Simulation summary

sodium hydrogen selenide (NaHSe) (R-3m) by HSE06 => volume 20 Å³/atom
MgCd2ZnO4 (Imma) by r2SCAN with spin–orbit coupling (remark: The undoped crystal's own electrons and holes change the coefficient by 10 μV/K or more up to 10¹⁸ per cm³ at 900 K, and the second set's often at heavier doping and lower temperature too. Those values hang on the gap, and on giving electrons and holes the same relaxation time. r2SCAN usually makes a gap too narrow. HSE06 gives these bands a gap of 1.92 eV) => undoped Seebeck coefficient (600 K) -482 μV/K, undoped Seebeck coefficient (900 K) -299 μV/K
KGeSb (R3m), temperature: 300, bands: hse06, carriers: electrons, doping: 19 by strained cells' levels (r2SCAN, without spin-orbit coupling) => electrons' deformation potential 2.0 eV
Ca4RhIr (C2/c) by r²SCAN => absorption of a small sphere in water (400 to 700 nm) 23 μm²/μm³, absorption of a small sphere in water (700 to 1350 nm) 7.0 μm²/μm³
Ba5Ti4MoO15 (Cmmm) by HSE06 => computed band gap 0.0 eV
amorphous W58Ni28Si14 by r²SCAN (remark: a learned potential made the glass) => Kubo-Greenwood resistivity at 300 K 166 μΩ cm
caesium bismuthide (Cs3Bi) (Fm-3m) by r2SCAN+rVV10 => volume 49 Å³/atom
Nb3Ni3Rh2 (Pmmm) by r²SCAN => absorption of a small sphere in water (400 to 700 nm) 9.2 μm²/μm³, absorption of a small sphere in water (700 to 1350 nm) 2.7 μm²/μm³
NbSe2H (R3m) by LDA => volume 16 Å³/atom
LiInI2 (Pnma) by r2SCAN+rVV10 => nearest neighbours (Li–I) 2.70 Å, nearest neighbours (In–I) 3.36 Å
ordered Hf0.2Zr0.8 (Immm), +2% biaxial strain in the (010) plane by PBEsol => volume 23 Å³/atom
CaBiO3 (P21/c), electrons by HSE06 with spin–orbit coupling => highest power factor over relaxation time (300 K) 7.6 ×10¹⁰ W/(m K² s), highest power factor over relaxation time (600 K) 25 ×10¹⁰ W/(m K² s), highest power factor over relaxation time (900 K) 45 ×10¹⁰ W/(m K² s)
Zn0.3125Cd0.6875Se/GaP0.1875Sb0.8125 on InAs(110) by HSE06 with spin–orbit coupling => hole barrier from the first layer into the second -1.392 eV, computed first layer's gap 1.425 eV, computed second layer's gap 0.427 eV
Y2VO5 (P212121) by r2SCAN+U (remark: has imaginary modes; without LO-TO splitting) => highest zone-center phonon 785 cm-1
FeGa (R-3m), at 300 K by r²SCAN (remark: metallic, and in good metals electrons carry most of the heat; the lattice part leaves out scattering by electrons, so may be too high) => lattice thermal conductivity within one 100 nm grain (a) 1.8 W/(m K), lattice thermal conductivity within one 100 nm grain (b) 1.8 W/(m K), lattice thermal conductivity within one 100 nm grain (c) 2.3 W/(m K)
Pt2Te (P63/mmc), P on the Te site, 1 in 8 by PBEsol => substitution energy -0.2 eV